First-principles data

Crystal; Space group; Case; Method; Average surface formation energy [J m⁻²]; Isotropic part of the mean tensile surface stress [N/m]
Tb4Bi3; I-43d; (100) surface, ending in half a plane of Bi over 2 Tb; r²SCAN+rVV10; 1.02; 0.7